At the AMSET without the carriers' screening of phonons (r2SCAN's bands fitted to HSE06's, with spin-orbit coupling) level, rock-salt InN [Fm-3m] shows a share of polar phonons in the pure crystal's scattering of electrons at 900 K of 99 %, a ratio of the best axis's peak power factor with electrons at 900 K by AMSET to the worst axis's at that doping of 1.0, a peak power factor with electrons at 900 K by AMSET along the best axis of 4.6 μW/(cm K²), a conductivity with 10¹⁹ electrons per cm³ at 900 K by AMSET of 172 S/cm and a mobility with 10¹⁹ electrons per cm³ at 900 K by AMSET of 107 cm²/(V s).